Calculated properties

rhombohedral Al1 As4 Ga2 In1 (R3m) / GFN1-xTB (tight binding) / volume of the unit cell (hexagonal axes, 24 atoms): 571.5 Å³
tetragonal Al5 Cu2 Nb2 Rh5 (P4mm) / PBEsol / volume of the unit cell: 191.0 Å³ / number of formula units Z: 1